Mn2NiAl (P4/mmm, tetragonal) | PBE | conventional cell volume (12 atoms): 142.7 Å³
Hg2ZnS2Se (P3m1, trigonal) | PBE (remark: doubtful) | conventional cell volume: 155.0 Å³ | number of atoms in the cell: 6 | volume per atom: 25.83 Å³
Y3CuS6 (P-1, triclinic) | MACE-MPA-0 (machine-learned potential) | conventional cell volume: 225.4 Å³ | number of atoms in the cell: 10
Ti2NiZn5 (I4/mmm, tetragonal) | r²SCAN | conventional cell volume (16 atoms): 221.7 Å³
Ag16ZnBe7Si8Te32 (I-4, tetragonal) | HSEsol | conventional cell volume (128 atoms): 3498 Å³
NaCl-type cadmium selenide | HSEsol | conventional cell volume (8 atoms): 177.5 Å³
zircon-type holmium phosphate | B3LYP | conventional cell volume (24 atoms): 289.7 Å³
Cs2NaRhF6 (Fm-3m, cubic) | r²SCAN | conventional cell volume (40 atoms): 662.2 Å³